DFT results

rhombohedral MgAg (space group R-3m, No. 166) / PET-MAD-S 1.6 (machine-learned potential) / cell volume (hexagonal axes): 112.6 Å³ / number of formula units Z: 3 / volume per atom: 18.77 Å³
triclinic Ga2GeO5 (space group P-1, No. 2) / DFT-r2SCAN / cell volume (32 atoms): 337.6 Å³
tetragonal terbium oxyselenide (Tb2O2Se) (space group I4/mmm, No. 139) / DFT-r2SCAN / cell volume: 177.6 Å³ / number of atoms in the cell: 10
tetragonal RbEuSb (space group P4/nmm, No. 129) / r²SCAN+rVV10 / cell volume (Z = 2): 257.1 Å³ / volume per atom: 42.85 Å³
orthorhombic YCrS3 (space group Pnma, No. 62) / r²SCAN+rVV10 / cell volume: 376.4 Å³ / number of formula units Z: 4
tetragonal Zn2GePbAs4 (space group I-42m, No. 121) / DFT-PBEsol / cell volume: 388.5 Å³ / number of formula units Z: 2 / volume per atom: 24.28 Å³
trigonal lead(IV) oxide (PbO2) (space group P-3m1, No. 164) / r²SCAN+rVV10 / cell volume (3 atoms): 42.93 Å³ / volume per atom: 14.31 Å³
monoclinic Hg2Zn2S3Se (space group Cm, No. 8) / Stillinger-Weber (force field) / cell volume: 371.2 Å³ / number of formula units Z: 2
monoclinic GaAl7P8 (space group Pm, No. 6) / PET-MAD-S 1.6 (machine-learned potential) / cell volume: 329.0 Å³ / number of formula units Z: 1
rhombohedral YBiO3 (space group R3c, No. 161) / r²SCANh / cell volume (hexagonal axes): 479.4 Å³ / number of atoms in the cell: 30
CuAu-I ordered InGaAs2 (space group P-4m2, No. 115) / PET-OMat-S+D3(BJ) (machine-learned potential) / cell volume: 102.8 Å³ / number of formula units Z: 1 / volume per atom: 25.70 Å³
orthorhombic Bi4O4Se3 (space group Amm2, No. 38) / HSE06+D3 / cell volume: 414.7 Å³ / number of atoms in the cell: 22
tetragonal Ti5CoZn4 (space group P4/mmm, No. 123) / PET-OMat-S (machine-learned potential) / cell volume (Z = 1): 150.8 Å³ / volume per atom: 15.08 Å³
monoclinic Pd2As (space group C2/c, No. 15) / DFT-PBEsol / cell volume (12 atoms): 187.3 Å³
Mn2PbSb (space group P-6m2) / DFT-r2SCAN / cell volume: 89.28 Å³ / number of atoms in the cell: 4
monoclinic Ca12Al8Sb15As (space group Pm, No. 6) / DFT-r2SCAN / cell volume (36 atoms): 1043 Å³
NaMgYI6 (space group P312) / DFT-PBEsol / cell volume (Z = 1): 340.7 Å³
wurtzite zinc(II) oxide (space group P63mc, No. 186) / rSCAN / cell volume: 47.03 Å³ / number of formula units Z: 2
monoclinic Na3Li2Cu5O6F2 (space group P21/m, No. 11) / DFT-r2SCAN / cell volume: 401.8 Å³ / number of formula units Z: 2
tetragonal BaCu2P2 (space group P4/nmm, No. 129) / PET-OMat-S (machine-learned potential) / cell volume: 184.3 Å³ / number of formula units Z: 2
orthorhombic zirconium dioxide (ZrO2) (space group Pbcn, No. 60) / DFT-r2SCAN / cell volume (12 atoms): 149.3 Å³
orthorhombic KGeBrCl2 (space group Pnma, No. 62) / r²SCAN+rVV10 / cell volume (20 atoms): 574.8 Å³ / volume per atom: 28.74 Å³
cubic InNiBi (space group F-43m, No. 216) / SCAN / cell volume (12 atoms): 256.4 Å³
TiPtAl2 (space group P3m1) / PET-MAD-S 1.6 (machine-learned potential) / cell volume: 62.49 Å³ / number of atoms in the cell: 4